First-principles data

Q: What does r2SCAN+U give for MnZrNb$_2$O$_8$ in P2?
A: The E$_f$ is -3.09 eV atom⁻¹.

Q: What does r²SCAN give for RbLi2YF6 in Pmma, #51?
A: The E$_f$ is -3.58 eV atom⁻¹.

Q: What does PBE give for Mg(HCO$_2$)$_2$ in I$\bar{4}$2d?
A: The E$_f$ is -1.30 eV atom⁻¹.

Q: What does optB86b-vdW give for ScMgGe in P6$_3$/mmc (remark: doubtful: it includes the strain energy of another functional's geometry)?
A: The E$_f$ is -0.50 eV atom⁻¹.

Q: What does r²SCAN give for NbRuRhAl in P4mm?
A: The E$_f$ is -0.69 eV atom⁻¹.

Task: estimate the r²SCAN result for K4H3Cl in Pm-3m (remark: doubtful: it includes the strain energy of another functional's geometry).
Answer: E$_f$ -0.74 eV atom⁻¹

Task: estimate the rev-vdW-DF2 result for Ag$_2$HfCl$_6$ in P$\bar{3}$1m.
Answer: E$_f$ -1.34 eV atom⁻¹

Task: estimate the r²SCAN result for BaTl$_7$Pb in I4mm.
Answer: E$_f$ -0.11 eV atom⁻¹

Q: What does PBE give for rock salt cadmium telluride in Fm$\bar{3}$m?
A: The E$_f$ is -0.28 eV atom⁻¹.
As measured, CdTe (F-43m) has a formation enthalpy of -92 kJ/mol, or -0.477 eV/atom (298 K).

Task: estimate the r2SCAN+rVV10 result for Na$_2$HgPb in Cmcm.
Answer: E$_f$ -0.22 eV atom⁻¹

Task: estimate the r²SCAN result for LiBeNbO$_3$ in P3m1 (non-spin-polarized).
Answer: E$_f$ -2.63 eV atom⁻¹

Q: What does r²SCAN give for Sr$_2$Hg in I4/mmm?
A: The E$_f$ is -0.38 eV atom⁻¹.